Calculated properties

r2SCAN predicts that La2GeAs (I4_1/amd) has a volume of the conventional unit cell (Z = 4) of 483.0 Å³.
r2SCAN+D3(BJ) predicts that C7H5NO5 (P-1) has a unit cell volume (Z = 2) of 344.9 Å³.
r2SCAN+rVV10 predicts that Na12CaO7 (R-3) has a cell volume (hexagonal axes, 60 atoms) of 881.4 Å³ and a volume per atom of 14.69 Å³.
HSE06+D3 predicts that Xe (P6_3/mmc) has a volume of the unit cell of 144.4 Å³, a number of atoms in the cell of 2 and a volume per atom of 72.22 Å³.